RhPt2Cu2Ni3 in #12 / HSE06 (remark: doubtful: it includes the strain energy of another functional's geometry) / heat of formation 0.0 eV/atom
C8H12CdCl2N6O6 in #2 / r2SCAN+rVV10 / heat of formation -0.5 eV/atom
LiYPo2 in #166 / PBEsol / heat of formation -1.0 eV/atom
Mg2Cu in #70 / r2SCAN+D4 / heat of formation -0.1 eV/atom [experiment: formation enthalpy = -6.95 kcal/mol (298 K)]
RbKCdF4 in I4mm / r2SCAN / heat of formation -2.8 eV/atom
KRuBr5 in P-1 / r2SCAN+rVV10 / heat of formation -0.8 eV/atom
ZrRuTe4 in P21/m / r2SCAN / heat of formation -0.6 eV/atom
BaSrCa4 in #216 / r2SCAN / heat of formation 0.0 eV/atom
scheelite-type ZrSiO4 / r2SCAN / heat of formation -3.4 eV/atom [experiment: ZrSiO4 (phase not stated): formation enthalpy = -2034.7 kJ/mol (298 K)]
CdIn2SnAs4 in #121 / rev-vdW-DF2 / heat of formation -0.1 eV/atom
La4AlSi in R3m / r2SCAN / heat of formation -0.4 eV/atom
RbTiTaO5 in #62 / HSE06+D3 / heat of formation -2.9 eV/atom
KLi6ZrO6 in #166 / r2SCAN / heat of formation -2.3 eV/atom
CaAl4Te7 in Pmn21 / r2SCAN+rVV10 / heat of formation -0.7 eV/atom
MgVRu2 in #123 / r2SCAN / heat of formation -0.3 eV/atom
Fe3Pt2 in #139 / PBEsol / heat of formation -0.1 eV/atom